Calculated properties

| Crystal | Space group | Case | Functional | Remark | Result |
|---|---|---|---|---|---|
| Sc₃PtAg₂ | P4/mmm, #123 | - | r2SCAN meta-GGA | - | width of the hyperbolic region 0.00 eV; mean imaginary dielectric constant ε₂ due to interband transitions at wavelengths of 800 to 2500 nm 15 |
| zinc disulfate | P1̄, #2 | free holes | HSE06+SOC | The holes are so heavy that they may hop rather than move in bands, which the calculation assumes | peak τ-scaled power factor σS²/τ at 300 K 7.7 ×10¹⁰ W/(m K² s); peak τ-scaled power factor σS²/τ at 600 K 8.1 ×10¹⁰ W/(m K² s); peak τ-scaled power factor σS²/τ at 900 K 9.1 ×10¹⁰ W/(m K² s) |
| Cu₃O₄ | P1̄, #2 | - | r2SCAN+DMFT at 600 K, paramagnetic | - | maximum DMFT instantaneous local moment √⟨m_z²⟩ 0.86 Bohr magnetons |
| Cs₂Ag₂SrBr₆ | C2/m, #12 | - | r2SCAN+rVV10 | - | energy above the hull (EAH) 65 meV atom⁻¹; atomisation energy per atom 3.22 eV atom⁻¹; theoretical density 4.30 g cm⁻³ |
| Ti4AsPN2 | P-6m2 | - | r2SCAN meta-GGA | - | 3d-projected electron count per Ti site in the occupied bands 2.8; normalized first moment of the occupied Ti 3d projected density of states about EF -2.88 eV; 4s-projected electron count per As site in the occupied bands 1.6; normalized first moment of the occupied As 4s projected density of states about EF -11.64 eV; 4p-projected electron count per As site in the occupied bands 3.7; normalized first moment of the occupied As 4p projected density of states about EF -3.65 eV |
| copper indium oxide | I4̄2d, #122 | - | r2SCAN meta-GGA | - | dNN(Cu–O) 2.08 angstrom; dNN(In–O) 2.08 angstrom |
| Sn5O6 | P21/c | at 300 K | r2SCAN+rVV10 | - | median vg (heat carriers, highest-κ direction) 1.6 km s⁻¹; median lifetime of phonons carrying heat along the best-conducting direction 18 ps |
| Cs2LaPd5As2 | Cmcm | - | r2SCAN meta-GGA | - | ΔHf -0.7 eV atom⁻¹ |
| MoCl3 | P-31c | at 300 K | r2SCAN+U+rVV10 | - | phonon frequency below which 50% of the heat is carried for a grain size of 100 nm 53 cm^-1; phonon frequency below which 90% of the heat is carried for a grain size of 100 nm 108 cm^-1 |
| CaIn₆ | P4/nbm, #125 | - | r2SCAN meta-GGA | - | principal component of the electric field gradient at the calcium site -0.69 ×10²¹ V/m²; EFG asymmetry parameter η at the Ca site 0.00; Ca quadrupolar coupling constant CQ (absolute value) 0.685 MHz; highest ν_NQR(Ca) 0.147 MHz |
| Mg₃HfIr₄ | P4/mmm, #123 | - | r2SCAN meta-GGA | - | dNN(Mg–Ir) 2.70 angstrom; dNN(Hf–Ir) 2.73 angstrom |
| CrO | Cccm | (111) surface, ending in O over 2 Cr | r2SCAN+U | - | calculated surface bandgap Eg 1.39 eV |